DFT results

SnScCsI6 [P312, No. 149] by r2SCAN+SOC → spin-orbit-induced spin splitting in the valence band 180 meV, spin-orbit-induced spin splitting in the conduction band 30 meV
Ti2Hf2N3 [C2/m, No. 12] by DFT-r2SCAN → density of states at the Fermi level 0.42 per eV per atom